First-principles data

crystal & space group & functional & remark & mixing energy relative to Li$_{2}$AgPS$_{4}$ and Li$_{2}$AgPSe$_{4}$ in the I-42m structure [meV atom⁻¹] \\
\hline
Li$_{2}$AgPSe$_{3}$S & Cm & DFT-HSE06 & doubtful: it includes the strain energy of another functional's geometry & 1.594 \\